Computed values

Calculations on Rb3K2TlI6 (space group C2/m, #12) with r2SCAN+rVV10 yield a 4p-projected electron count per Rb site in the occupied bands of 6.0, a DOS-weighted average of E − E_VBM over occupied Rb 4p states of -9.82 eV, a 3p-projected electron count per K site in the occupied bands of 6.0, a DOS-weighted average of E − E_VBM over occupied K 3p states of -12.64 eV, a 6s-projected electron count per Tl site in the occupied bands of 2.0 and a DOS-weighted average of E − E_VBM over occupied Tl 6s states of -3.56 eV. Calculations on Sr3B2N4 (space group Pm-3m, #221) with DFT-r2SCAN yield a 2p-projected electron count per B site in the occupied bands of 1.5, a DOS-weighted average of E − E_VBM over occupied B 2p states of -3.05 eV, a 2p-projected electron count per N site in the occupied bands of 4.4 and a DOS-weighted average of E − E_VBM over occupied N 2p states of -2.14 eV. With DFT-r2SCAN, we obtain for TlMnRuO6 (space group P312, #149) a 6s-projected electron count per Tl site in the occupied bands of 0.8, a DOS-weighted average of E − E_VBM over occupied Tl 6s states of -5.83 eV, a 6p-projected electron count per Tl site in the occupied bands of 0.6, a DOS-weighted average of E − E_VBM over occupied Tl 6p states of -4.16 eV, a 3d-projected electron count per Mn site in the occupied bands of 4.8 and a DOS-weighted average of E − E_VBM over occupied Mn 3d states of -3.47 eV. With DFT-r2SCAN, we obtain for Na3MoO4Cl (space group P4/nmm, #129) a 4d-projected electron count per Mo site in the occupied bands of 3.4, a DOS-weighted average of E − E_VBM over occupied Mo 4d states of -3.05 eV, a 2p-projected electron count per O site in the occupied bands of 4.9, a DOS-weighted average of E − E_VBM over occupied O 2p states of -1.32 eV, a 3p-projected electron count per Cl site in the occupied bands of 5.8 and a DOS-weighted average of E − E_VBM over occupied Cl 3p states of -0.84 eV. With r2SCAN+U, we obtain for RbNp2Cl8 (space group P-1, #2) a 4p-projected electron count per Rb site in the occupied bands of 6.0, a barycentre of the filled part of the Rb 4p band referenced to the Fermi energy of -9.65 eV, a 6d-projected electron count per Np site in the occupied bands of 1.9, a 5f-projected electron count per Np site in the occupied bands of 3.9, a barycentre of the filled part of the Np 5f band referenced to the Fermi energy of -1.27 eV and a 3p-projected electron count per Cl site in the occupied bands of 5.4. Calculations on V4AuSnC2 (space group P-6m2) with DFT-r2SCAN yield a 3d-projected electron count per V site in the occupied bands of 3.9, a barycentre of the filled part of the V 3d band referenced to the Fermi energy of -2.57 eV, a 5d-projected electron count per Au site in the occupied bands of 9.6, a barycentre of the filled part of the Au 5d band referenced to the Fermi energy of -4.83 eV, a 5s-projected electron count per Sn site in the occupied bands of 1.4 and a barycentre of the filled part of the Sn 5s band referenced to the Fermi energy of -8.22 eV. Calculations on Sc2Au4ZnAl (space group R-3m, #166) with DFT-r2SCAN yield a 3p-projected electron count per Al site in the occupied bands of 2.7 and a barycentre of the filled part of the Al 3p band referenced to the Fermi energy of -3.76 eV. Calculations on ZnBeTe2 (space group P-4m2) with r2SCAN+rVV10 yield a 3d-projected electron count per Zn site in the occupied bands of 10, a DOS-weighted average of E − E_VBM over occupied Zn 3d states of -6.99 eV, a 5s-projected electron count per Te site in the occupied bands of 1.6, a DOS-weighted average of E − E_VBM over occupied Te 5s states of -11.31 eV, a 5p-projected electron count per Te site in the occupied bands of 4.6 and a DOS-weighted average of E − E_VBM over occupied Te 5p states of -2.73 eV. Calculations on Mg3Pd2Pt2 (space group C2/m, #12) with DFT-r2SCAN yield a 4d-projected electron count per Pd site in the occupied bands of 9.6, a barycentre of the filled part of the Pd 4d band referenced to the Fermi energy of -3.03 eV, a 5d-projected electron count per Pt site in the occupied bands of 9.4 and a barycentre of the filled part of the Pt 5d band referenced to the Fermi energy of -2.90 eV. Calculations on C5H14Cl4N3Sb (space group P-1, #2) with r2SCAN+rVV10 yield a 2p-projected electron count per N site in the occupied bands of 3.5, a DOS-weighted average of E − E_VBM over occupied N 2p states of -4.92 eV, a 1s-projected electron count per H site in the occupied bands of 0.6, a DOS-weighted average of E − E_VBM over occupied H 1s states of -5.34 eV, a 5s-projected electron count per Sb site in the occupied bands of 1.9 and a DOS-weighted average of E − E_VBM over occupied Sb 5s states of -7.02 eV. With DFT-r2SCAN, we obtain for MoNiGe (space group Pnma, #62) a 4d-projected electron count per Mo site in the occupied bands of 5.4, a barycentre of the filled part of the Mo 4d band referenced to the Fermi energy of -2.83 eV, a 3d-projected electron count per Ni site in the occupied bands of 8.9, a barycentre of the filled part of the Ni 3d band referenced to the Fermi energy of -2.41 eV, a 4s-projected electron count per Ge site in the occupied bands of 1.3 and a barycentre of the filled part of the Ge 4s band referenced to the Fermi energy of -10.23 eV. Calculations on KSc(SO4)2 (space group P-3m1) with DFT-r2SCAN yield a 2p-projected electron count per O site in the occupied bands of 4.9 and a DOS-weighted average of E − E_VBM over occupied O 2p states of -2.77 eV. Calculations on CaIrZnGe2 (space group I-4m2) with DFT-r2SCAN yield a 5d-projected electron count per Ir site in the occupied bands of 8.3, a barycentre of the filled part of the Ir 5d band referenced to the Fermi energy of -2.83 eV, a 3d-projected electron count per Zn site in the occupied bands of 9.9, a barycentre of the filled part of the Zn 3d band referenced to the Fermi energy of -7.85 eV, a 4s-projected electron count per Ge site in the occupied bands of 1.5 and a barycentre of the filled part of the Ge 4s band referenced to the Fermi energy of -9.39 eV. With DFT-r2SCAN, we obtain for YPt4GaAl2 (space group R-3m, #166) a 4d-projected electron count per Y site in the occupied bands of 1.9, a barycentre of the filled part of the Y 4d band referenced to the Fermi energy of -2.42 eV, a 5d-projected electron count per Pt site in the occupied bands of 9.0, a barycentre of the filled part of the Pt 5d band referenced to the Fermi energy of -3.92 eV, a 4s-projected electron count per Ga site in the occupied bands of 1.1 and a barycentre of the filled part of the Ga 4s band referenced to the Fermi energy of -8.30 eV. Calculations on C3S8 (space group P-1, #2) with r2SCAN+rVV10 yield a 2p-projected electron count per C site in the occupied bands of 3.1, a 3p-projected electron count per S site in the occupied bands of 4.0 and a DOS-weighted average of E − E_VBM over occupied S 3p states of -3.66 eV. Calculations on La2YScO (space group P4/mmm) with r2SCAN+rVV10 yield a 3d-projected electron count per Sc site in the occupied bands of 1.5, a barycentre of the filled part of the Sc 3d band referenced to the Fermi energy of -1.66 eV, a 2p-projected electron count per O site in the occupied bands of 4.8 and a barycentre of the filled part of the O 2p band referenced to the Fermi energy of -5.12 eV. Calculations on Ge2Te3 (space group R-3m, #166) with r2SCAN+rVV10 yield a 4s-projected electron count per Ge site in the occupied bands of 1.7, a barycentre of the filled part of the Ge 4s band referenced to the Fermi energy of -8.04 eV, a 4p-projected electron count per Ge site in the occupied bands of 2.4, a 5s-projected electron count per Te site in the occupied bands of 1.8, a barycentre of the filled part of the Te 5s band referenced to the Fermi energy of -11.10 eV and a 5p-projected electron count per Te site in the occupied bands of 4.1. With DFT-r2SCAN, we obtain for Cs4OsO6 (space group R-3c) a 5p-projected electron count per Cs site in the occupied bands of 5.9, a DOS-weighted average of E − E_VBM over occupied Cs 5p states of -7.18 eV, a 5d-projected electron count per Os site in the occupied bands of 4.6, a DOS-weighted average of E − E_VBM over occupied Os 5d states of -4.90 eV, a 2p-projected electron count per O site in the occupied bands of 4.9 and a DOS-weighted average of E − E_VBM over occupied O 2p states of -1.65 eV. With DFT-r2SCAN, we obtain for BeGaF5 (space group C2/c, #15) a 4s-projected electron count per Ga site in the occupied bands of 0.4, a DOS-weighted average of E − E_VBM over occupied Ga 4s states of -5.39 eV, a 4p-projected electron count per Ga site in the occupied bands of 0.6, a DOS-weighted average of E − E_VBM over occupied Ga 4p states of -3.22 eV, a 2p-projected electron count per F site in the occupied bands of 5.6 and a DOS-weighted average of E − E_VBM over occupied F 2p states of -1.58 eV. With DFT-r2SCAN, we obtain for CaLa2Cu2O7 (space group I4/mmm) a 2p-projected electron count per O site in the occupied bands of 5.0 and a DOS-weighted average of E − E_VBM over occupied O 2p states of -2.76 eV. Calculations on ScHf2NiCu2Al3 (space group Amm2, #38) with DFT-r2SCAN yield a 3d-projected electron count per Cu site in the occupied bands of 9.6, a barycentre of the filled part of the Cu 3d band referenced to the Fermi energy of -3.62 eV, a 3p-projected electron count per Al site in the occupied bands of 2.6 and a barycentre of the filled part of the Al 3p band referenced to the Fermi energy of -3.05 eV. Calculations on La2AlGe3 (space group Pmm2, #25) with DFT-r2SCAN yield a 5d-projected electron count per La site in the occupied bands of 2.2, a barycentre of the filled part of the La 5d band referenced to the Fermi energy of -2.31 eV, a 4f-projected electron count per La site in the occupied bands of 0.2, a barycentre of the filled part of the La 4f band referenced to the Fermi energy of -1.56 eV, a 3p-projected electron count per Al site in the occupied bands of 2.0 and a barycentre of the filled part of the Al 3p band referenced to the Fermi energy of -3.43 eV. Calculations on LiPSeS2 (space group C2/m, #12) with DFT-r2SCAN yield a 3p-projected electron count per P site in the occupied bands of 2.9, a 4p-projected electron count per Se site in the occupied bands of 4.2, a DOS-weighted average of E − E_VBM over occupied Se 4p states of -2.82 eV, a 3p-projected electron count per S site in the occupied bands of 4.7 and a DOS-weighted average of E − E_VBM over occupied S 3p states of -2.25 eV. Calculations on BaPd2S4 (space group P2_1/m, #11) with DFT-r2SCAN yield a 5p-projected electron count per Ba site in the occupied bands of 6.0, a DOS-weighted average of E − E_VBM over occupied Ba 5p states of -12.59 eV, a 4d-projected electron count per Pd site in the occupied bands of 8.9, a DOS-weighted average of E − E_VBM over occupied Pd 4d states of -2.49 eV, a 3p-projected electron count per S site in the occupied bands of 4.6 and a DOS-weighted average of E − E_VBM over occupied S 3p states of -3.07 eV. With DFT-r2SCAN, we obtain for ScPd5Ga (space group P4/mmm, #123) a 3d-projected electron count per Sc site in the occupied bands of 1.7, a barycentre of the filled part of the Sc 3d band referenced to the Fermi energy of -2.44 eV, a 4d-projected electron count per Pd site in the occupied bands of 9.3, a barycentre of the filled part of the Pd 4d band referenced to the Fermi energy of -2.62 eV, a 4s-projected electron count per Ga site in the occupied bands of 1.1 and a barycentre of the filled part of the Ga 4s band referenced to the Fermi energy of -6.89 eV. With DFT-r2SCAN, we obtain for Ca4Al3Ge (space group Pmm2, #25) a 3p-projected electron count per Al site in the occupied bands of 2.9, a barycentre of the filled part of the Al 3p band referenced to the Fermi energy of -1.62 eV, a 4s-projected electron count per Ge site in the occupied bands of 1.5, a barycentre of the filled part of the Ge 4s band referenced to the Fermi energy of -8.28 eV, a 4p-projected electron count per Ge site in the occupied bands of 3.8 and a barycentre of the filled part of the Ge 4p band referenced to the Fermi energy of -2.06 eV. Calculations on C14H10Cl4Fe2N8 (space group P21/c) with r2SCAN+rVV10 yield a 3d-projected electron count per Fe site in the occupied bands of 6.2, a DOS-weighted average of E − E_VBM over occupied Fe 3d states of -3.32 eV, a 2p-projected electron count per C site in the occupied bands of 2.4, a DOS-weighted average of E − E_VBM over occupied C 2p states of -6.47 eV, a 2p-projected electron count per N site in the occupied bands of 3.2 and a DOS-weighted average of E − E_VBM over occupied N 2p states of -6.16 eV. Calculations on ScMg3Cu8 (space group P3m1, #156) with DFT-r2SCAN yield a 3d-projected electron count per Sc site in the occupied bands of 2.1, a barycentre of the filled part of the Sc 3d band referenced to the Fermi energy of -2.14 eV, a 3d-projected electron count per Cu site in the occupied bands of 9.8 and a barycentre of the filled part of the Cu 3d band referenced to the Fermi energy of -3.21 eV. Calculations on C9H10N4S2 (space group P-1, #2) with r2SCAN+rVV10 yield a 2p-projected electron count per C site in the occupied bands of 2.7, a DOS-weighted average of E − E_VBM over occupied C 2p states of -5.58 eV, a 1s-projected electron count per H site in the occupied bands of 0.6, a DOS-weighted average of E − E_VBM over occupied H 1s states of -6.83 eV, a 2p-projected electron count per N site in the occupied bands of 3.6 and a DOS-weighted average of E − E_VBM over occupied N 2p states of -5.28 eV. Calculations on CsKZrCl6 (space group P-31c, #163) with r2SCAN+rVV10 yield a 5p-projected electron count per Cs site in the occupied bands of 6.0, a DOS-weighted average of E − E_VBM over occupied Cs 5p states of -5.71 eV, a 3p-projected electron count per K site in the occupied bands of 6.0, a DOS-weighted average of E − E_VBM over occupied K 3p states of -10.99 eV, a 4d-projected electron count per Zr site in the occupied bands of 2.4 and a 3p-projected electron count per Cl site in the occupied bands of 5.5. Calculations on BaRh2Si2 (space group Fddd) with DFT-r2SCAN yield a 5p-projected electron count per Ba site in the occupied bands of 6.0, a barycentre of the filled part of the Ba 5p band referenced to the Fermi energy of -13.64 eV, a 4d-projected electron count per Rh site in the occupied bands of 8.5, a barycentre of the filled part of the Rh 4d band referenced to the Fermi energy of -3.33 eV, a 3p-projected electron count per Si site in the occupied bands of 2.9 and a barycentre of the filled part of the Si 3p band referenced to the Fermi energy of -3.53 eV. With DFT-r2SCAN, we obtain for Pt6AlSn (space group P4/mmm, #123) a 5d-projected electron count per Pt site in the occupied bands of 9.0, a barycentre of the filled part of the Pt 5d band referenced to the Fermi energy of -3.50 eV, a 3p-projected electron count per Al site in the occupied bands of 2.1, a barycentre of the filled part of the Al 3p band referenced to the Fermi energy of -5.10 eV, a 5s-projected electron count per Sn site in the occupied bands of 1.5 and a barycentre of the filled part of the Sn 5s band referenced to the Fermi energy of -7.89 eV.